DFT results

compound; symmetry; case; theory; remark; result
Ir3Sc5Y2; Cmc21; -; r2SCAN; -; worst-axis ρ_0λ 66.8 ×10⁻¹⁶ Ω m²
Rb3MnGe2Br9; P-3m1; -; r2SCAN+U+rVV10; -; E(VB) − E(VB−1) in the spin channel of the valence-band maximum 0.26 eV
BiOI/MoS2 van der Waals heterostructure; -; -; r2SCAN+rVV10 with HSE06 band edges; this method failed a lab check: barrier for holes; valence band offset of MoS2 with respect to BiOI 0.552 eV
B2CaO6Ti; R-3; valence-band holes; r2SCAN+SOC; -; "maximum PF/τ at 300 K 22 ×10¹⁰ W/(m K² s); maximum PF/τ at 600 K 33 ×10¹⁰ W/(m K² s); maximum PF/τ at 900 K 33 ×10¹⁰ W/(m K² s)"